First-principles data

At the r²SCAN level, Fe4RhIr3 (Pmmm, orthorhombic) shows a magnetic moment per atom of 0.00 μB/atom.